Calculations on tetragonal AgAlMg2Te4 [#121] (-0.5% equibiaxial strain in (100)) with DFT-HSE06 yield a length of lattice vector c of 12.41 angstrom, a crystallographic density D_x of 4.483 g/cm³, an avg. NN distance r_NN of 2.690 angstrom, a shortest Te nearest-neighbour distance of 2.624 angstrom, a distance from Te to its farthest first-shell neighbor of 2.828 angstrom and a perpendicular strain ε_⊥ along the (100) normal of 0.643 %.

With DFT-r2SCAN, we obtain for Ru2Al3 [I4/mmm] (+1.5% uniaxial strain along [100]) a length of lattice vector c of 14.20 angstrom, a crystallographic density D_x of 6.910 g/cm³, an avg. NN distance r_NN of 2.548 angstrom, a shortest Ru nearest-neighbour distance of 2.521 angstrom, a distance from Ru to its farthest first-shell neighbor of 3.124 angstrom and a mean transverse normal strain of -0.395 %.

Measurements on SSeSi (phase not stated) find a density of 2.67 g/cm³ (orthorhombic, shock-synthesised, X-ray density). With DFT-HSE06, we obtain for monoclinic SSeSi [#9] a length of lattice vector c of 5.917 angstrom, a crystallographic density D_x of 3.119 g/cm³, an avg. NN distance r_NN of 2.187 angstrom and a mean Si–neighbor distance (4 nearest neighbors) of 2.211 angstrom.

When Br5Pb2Rb (I4/mcm) is measured, a = 8.43, c = 14.5 Å (K3_4). Calculations on tetragonal Br5Pb2Rb [#140] with DFT-r2SCAN yield a length of lattice vector c of 14.843 angstrom.

Experiment gives unstrained Co2Ta (α, MgZn2 type, P63/mmc) a = 4.797, c = 7.827 Å (X-ray diffraction) and a density of 12.73 g/cm³ (X-ray density, X-ray diffraction). Calculations on C14 Co2Ta (+1.2% equibiaxial strain in (10-10)) with DFT-r2SCAN yield a length of lattice vector c of 7.799 angstrom, a crystallographic density D_x of 13.20 g/cm³, an avg. NN distance r_NN of 2.479 angstrom, a shortest Co nearest-neighbour distance of 2.338 angstrom, a distance from Co to its farthest first-shell neighbor of 2.387 angstrom and a perpendicular strain ε_⊥ along the (10-10) normal of -0.901 %.

Calculations on Pb_Tl in rhombohedral O2SrTl2 [#166] (1 of 14 replaced) with r²SCAN+D3(BJ) (remark: doubtful) yield a length of lattice vector c of 27.67 angstrom.

With DFT-r2SCAN, we obtain for trigonal BiCsF6Zn [#149] (-1% equibiaxial strain in (10-10)) a length of lattice vector c of 6.292 angstrom, a crystallographic density D_x of 4.632 g/cm³, an avg. NN distance r_NN of 2.174 angstrom, a shortest Zn nearest-neighbour distance of 2.040 angstrom, a distance from Zn to its farthest first-shell neighbor of 2.047 angstrom and a perpendicular strain ε_⊥ along the (10-10) normal of 1.161 %.

Calculations on LaOsSi3 [Fmm2] with DFT-r2SCAN yield a length of lattice vector c of 10.00 angstrom, a crystallographic density D_x of 7.478 g/cm³, an avg. NN distance r_NN of 2.522 angstrom and a mean Os–neighbor distance (5 nearest neighbors) of 2.380 angstrom.